Simulation summary

compound & symmetry & case & method & remark & formation energy [eV] \\
\hline
Pt$_{4}$Si$_{3}$Sr$_{2}$ & C2 & neutral missing platinum atom (v$_{Pt}$) (4-fold site), 36-atom supercell, referenced to the pure elements & AM05 & doubtful: it includes the strain energy of another functional's geometry & 2.1 \\
Bi$_{3}$SbY$_{4}$ & P2/c & neutral missing antimony atom (v$_{Sb}$), 32-atom supercell, referenced to the pure elements & r²SCAN & - & 3.7 \\
Ga$_{6}$LaSc & P4/mmm & neutral interstitial nitrogen (N$_{i}$), 32-atom supercell, referenced to the pure elements & SOGGA & doubtful: it includes the strain energy of another functional's geometry & 0.1 \\
Al$_{3}$N$_{8}$Sc$_{5}$ & P4mm & neutral missing scandium atom (v$_{Sc}$) (site 1 of 4), 32-atom supercell, referenced to the pure elements & rSCAN & doubtful: it includes the strain energy of another functional's geometry & 9.7 \\
AsBaFMn & P4/nmm & neutral missing barium atom (v$_{Ba}$), in the barium-rich limit & r²SCAN & - & 5.4 \\
CuLuO$_{3}$ & Pnma & neutral missing lutetium atom (v$_{Lu}$), in the lutetium-rich limit & r²SCAN & - & 13.4 \\
B$_{2}$Co$_{3}$Lu & P6/mmm & neutral missing cobalt atom (v$_{Co}$), 36-atom supercell, referenced to the pure elements & GGA-PBEsol & - & 2.6 \\
BaNb$_{2}$O$_{11}$V$_{2}$ & R$\bar{3}$m & neutral missing oxygen atom (Va$_{O}$), O-rich chemical potential, lattice site 6c, frac. coords. [0, 0, 0.34] & r²SCAN & - & 4.6 \\
GaNi$_{2}$Pt & I$\bar{4}$m2 & neutral gallium-on-platinum antisite defect (Ga$_{Pt}$), 32-atom supercell, referenced to the pure elements & PET-OMat-S (machine-learned potential) & - & 0.2 \\
C$_{3}$Nb$_{3}$TaV$_{2}$ & P3m1 & neutral missing niobium atom (Va$_{Nb}$) (site 2 of 3), 36-atom supercell, referenced to the pure elements & r2SCAN+rVV10+SOC & doubtful: it includes the strain energy of another functional's geometry & 4.8 \\
AlAs$_{4}$Ga$_{3}$ & P2$_{1}$ & neutral native gallium interstitial (Ga$_{i}$), 64-atom supercell, referenced to the pure elements & GGA-PBEsol & doubtful & 2.1 \\
Cd$_{4}$SSe$_{3}$ & Amm2 & neutral native sulfur interstitial (S$_{i}$), 32-atom supercell, referenced to the pure elements & SCAN+rVV10 & doubtful: it includes the strain energy of another functional's geometry & 1.1 \\
inverse perovskite Ba$_{3}$OSi & - & neutral interstitial copper (Cu$_{i}$), 40-atom supercell, referenced to the pure elements & SevenNet-l3i5 (machine-learned potential) & doubtful: it relaxed to a cell whose proportions differ from the given one's by over 8% & 0.5 \\
NiPtSi$_{8}$Ti$_{6}$ & Pm & neutral nickel-on-silicon antisite defect (Ni$_{Si}$) (site 7 of 8), 32-atom supercell, referenced to the pure elements & OFR2 & doubtful: it includes the strain energy of another functional's geometry & -0.2 \\
LaAgIn5 & P4/mmm & neutral In vacancy (11-fold site), 28-atom cell, from the pure elements & HSE & doubtful: it includes the strain energy of another functional's geometry & 0.8 \\
AlPdPt$_{2}$Ti$_{3}$Zn$_{2}$ & Amm2 & neutral missing platinum atom (v$_{Pt}$), 27-atom supercell, referenced to the pure elements & PET-OMat-S (machine-learned potential) & - & 3.3 \\
Se$_{6}$TiZr$_{2}$ & - & neutral missing selenium atom (v$_{Se}$) in a sheet, 36-atom supercell, referenced to the pure elements & MACE-MPA-0 (machine-learned potential) & - & 1.7 \\
Ca$_{8}$Sb$_{5}$Te & I$\bar{4}$ & neutral missing antimony atom (v$_{Sb}$) (site 2 of 2), 28-atom supercell, referenced to the pure elements & WC & doubtful: it includes the strain energy of another functional's geometry & 2.1 \\
Mg$_{2}$N$_{4}$SiSn & P2$_{1}$ & neutral missing magnesium atom (v$_{Mg}$) (site 2 of 2), 32-atom supercell, referenced to the pure elements & HSE & - & 6.9 \\
HfNiAuAl & P-3m1 & neutral Au vacancy, 32-atom cell, from the pure elements & HSE & doubtful: it includes the strain energy of another functional's geometry & 1.9 \\
SnSiGe2 & P-4m2 & neutral Sn-on-Si antisite, 32-atom cell, from the pure elements & GGA-PBEsol & - & 0.0 \\
Ga$_{2}$O$_{4}$Zn & Imma & neutral missing zinc atom (v$_{Zn}$), 28-atom supercell, referenced to the pure elements & r²SCAN & - & 6.0 \\
LaPdGaN & P4/nmm & neutral La vacancy, 32-atom cell, from the pure elements & GGA-PBEsol & - & 4.5 \\
InGa6As4Sb3 & P1 & neutral As vacancy (site 1 of 4), 28-atom cell, from the pure elements & GGA-PBEsol & doubtful & 2.7 \\
Ba$_{3}$Cu$_{4}$P$_{4}$ & P$\bar{3}$m1 & neutral interstitial boron (B$_{i}$), 33-atom supercell, referenced to the pure elements & PET-OMAD-S (machine-learned potential) & - & 0.3 \\
La$_{2}$Pt$_{3}$Sn & P6$_{3}$/mmc & neutral missing platinum atom (v$_{Pt}$) (next to 3 Pt), 36-atom supercell, referenced to the pure elements & TM & doubtful: it includes the strain energy of another functional's geometry & 1.5 \\
CoNiSi & Pnma & neutral missing silicon atom (v$_{Si}$), in the silicon-rich limit & r²SCAN & - & 2.6 \\
ScAl3N4 & Cm & neutral N vacancy, N-rich & r²SCAN & - & 4.5 \\
Cd$_{3}$Hg$_{3}$Se$_{2}$Te$_{4}$ & P1 & neutral interstitial hydrogen (H$_{i}$), 24-atom supercell, referenced to the pure elements & MACE-MPA-0 (machine-learned potential) & - & 0.4 \\
As$_{2}$BaMg$_{2}$ & I4/mmm & neutral missing arsenic atom (v$_{As}$), 45-atom supercell, referenced to the pure elements & AM05 & doubtful: it includes the strain energy of another functional's geometry & 2.8 \\
Al$_{5}$LaRh & P4/mmm & neutral missing lanthanum atom (v$_{La}$), 28-atom supercell, referenced to the pure elements & GGA-PBEsol & doubtful & 3.3 \\
Ge$_{3}$Ni$_{2}$O$_{8}$ & C2/m & neutral missing oxygen atom (v$_{O}$), in the oxygen-rich limit & r2SCAN+U & - & 4.9 \\